First-principles data

formula, symmetry, method, result
Tl2SrO4, Pnma, r2SCAN, electron effective mass along [100] 0.17 m₀; electron mass parallel to the b-axis 0.18 m₀; me* along c 0.21 m₀
Pd2US4, I41/a, r2SCAN, electron effective mass in the ab plane 10 m₀; me* along c 15 m₀
Ag3 Bi3 Ge1 S8, R-3m, r2SCAN, electron effective mass in the ab plane 0.62 m₀; me* along c 2.1 m₀
Gd2 O11 Te4, C2/c, r2SCAN, electron effective mass in a direction tilted 14 degrees from the c axis 1.4 m₀; electron mass parallel to the b-axis 3.0 m₀; effective electron mass at 14° to the a* axis 4.3 m₀
I1 S8 Si2 Tb3, C2/c, r2SCAN, conduction-band effective mass at 7° from [10−1] 0.83 m₀; electron mass parallel to the b-axis 2.0 m₀; conduction-band effective mass at 16° from [101] 2.5 m₀
BaMnIrO6, P312, r2SCAN+U, electron effective mass in the ab plane 4.4 m₀
manganese(II) arsenate (Mn3(AsO4)2), P21/c, r2SCAN+U, electron mass parallel to the b-axis 0.39 m₀; conduction-band effective mass at 9° from [10−1] 0.41 m₀; electron effective mass me* at 24° from the (001) normal 0.44 m₀
Rb2PdP2, Cmcm, r2SCAN+rVV10, electron effective mass along [100] 0.64 m₀; me* along c 1.6 m₀; electron mass parallel to the b-axis 2.8 m₀